Task: estimate the DFT-r2SCAN result for GaAg2Se2S (Cc).
Answer: shear modulus 12.1 GPa, Young's modulus 34.1 GPa, Poisson ratio 0.40, density 5.45 g/cm³, hydrostatic bulk modulus 59.0 GPa and universal anisotropy index 1.4